Calculated properties

[r2SCAN] tetragonal Cr2VGe (P42/mmc): convex hull distance ΔE_hull = 44 meV per atom, cohesive energy (E_coh) = 4.02 eV per atom, Fermi-level density of states = 0.49 per eV per atom, unenhanced Sommerfeld coefficient γ = 4.64 mJ/(mol K²), calculated density = 7.42 g cm⁻³
[r2SCAN, quasi-harmonic to first order, at constant pressure, with the electrons' part, if any] famatinite-type Cu3SbSe4: r2SCAN isobaric heat capacity at 300 K = 196.0 J/(mol K) [experiment: heat capacity = 201 J/(mol K) (298 K)]